Computed values

Compound, Space group, Theory, Isochoric specific heat at 298 K [J/(g K)]
SrV2O5, No. 59, r2SCAN+U, 0.551